DFT results

Crystal, Symmetry, Case, Theory, Remark, Result
thallium terbium scandium telluride (Tl2TbScTe4), P2/m, -, HSE06, 4f levels left out, calculated band gap 0.62 eV
rock-salt LaSb, -, -, r²SCAN+rVV10, -, root-mean-square displacement of La along one axis at 0 K 0.036 angstrom; root-mean-square displacement of Sb along one axis at 0 K 0.038 angstrom
OsCs2Cl4F2, I4/mmm, -, r²SCAN+rVV10, -, Os–F nearest-neighbor distance 1.91 angstrom; Os–Cl nearest-neighbor distance 2.35 angstrom; Cs–Cl nearest-neighbor distance 3.52 angstrom
La2AgZn3Al4, P-4m2, -, r²SCAN, -, g(EF) 0.34 per eV per atom
aluminum niobium oxide (AlNbO4), F-43m, -, r²SCAN, -, electron effective mass m* 2.39 m₀
BaMgIrIn2, P4/mmm, -, r²SCAN, -, imaginary dielectric function ε2 (interband only) at 0.5 eV 8.3; imaginary dielectric function ε2 (interband only) at 0.75 eV 7.4; imaginary dielectric function ε2 (interband only) at 1 eV 8.2; imaginary dielectric function ε2 (interband only) at 1.25 eV 10; imaginary dielectric function ε2 (interband only) at 1.5 eV 12; imaginary dielectric function ε2 (interband only) at 2 eV 16
NaBS2O8, P2/c, Na vacancy, r²SCAN with HSE06 band edges, further charges may be stable, (0/-1) charge transition level above the VBM 2.22 eV; (0/-1) charge transition level below the CBM 6.03 eV
magnesium manganese chromium sulfide (Mg2MnCr3S8), R-3m, -, r²SCAN, -, V/N 19.0 Å3/atom
AlV4C2P, P-6m2, "(10-11)-oriented surface, top layer P, then V and C", r²SCAN, -, electron work function 4.72 eV
La-Ir-Pd-Au compound La2IrPdAu, P4/nmm, -, r²SCAN, -, number of 5d electrons per lanthanum atom in filled states 2.0; DOS-weighted average of E − EF over occupied La 5d states -2.56 eV; number of 4f electrons per lanthanum atom in filled states 0.2; DOS-weighted average of E − EF over occupied La 4f states -1.89 eV; number of 5d electrons per iridium atom in filled states 8.1; DOS-weighted average of E − EF over occupied Ir 5d states -2.11 eV
Ga2Cu2Se3S, C2, -, r²SCAN, -, αe 0.159; polaron binding energy E_pol (electron) 5.2 meV; electron effective mass including polaronic renormalisation 0.11 m₀; hole Fröhlich parameter αh 0.340; hole polaron binding energy 11 meV; mean longitudinal optical phonon energy 32 meV
PtSBr2, P21/m, -, HSE06, -, calculated Eg (direct) 2.208 eV
α-quartz GeO2, P3121, defect pair of an O vacancy and a P-on-Ge substitution, r²SCAN, P_Ge–v_O(+3) has rearranged away from the named sites; P_Ge–v_O(+3) may not be converged, metastable (+3/+2) charge transition level above the VBM 2.40 eV
AcZnPa2N5, I4/mcm, -, r²SCAN, -, me* in the ab plane 0.68 m₀; effective electron mass in the c direction 3.9 m₀
cesium gold arsenide (Cs3Au3As2), R-3m, -, r²SCAN+rVV10, -, VB1–VB2 splitting 0.11 eV
manganese boride (Mn5B2), C2/c, +1% strain applied along the [010] axis, HSE12s, doubtful: the result may owe much to the strain of another method's geometry, net magnetic moment μ 2.32 Bohr magnetons per atom